At the r2SCAN with HSE06 band edges level, a vacancy on the oxygen sublattice in δ′-strontium metasilicate (reduced coordinates (0.4, 0.63, 0.55), position 4e) (remark: further charges may be stable) shows a zero-phonon energy for electron capture at a centre of charge +1 of 3.38 eV, a relaxation energy E_rel (electron capture, initial charge +1) of 1.51 eV, a mean phonon energy of the q → q − 1 electron-capture transition with q = +1 of 69 meV, a HR factor S, lower limit (e⁻ capture, charge state +1) of 21.8, a classical barrier for nonradiative electron capture in the +1 charge state of 0.57 eV and a vertical emission energy for radiative electron capture by the +1 state of 1.86 eV.